Simulation summary

Q: What does r²SCAN with HSE06 band edges give for a Ga<sub>Be</sub> center in Be<sub>2</sub>PN<sub>3</sub> in Cmc2<sub>1</sub> (under the most favorable growth conditions for the defect)?
A: The formation energy with Fermi level in mid gap is 1.54 eV.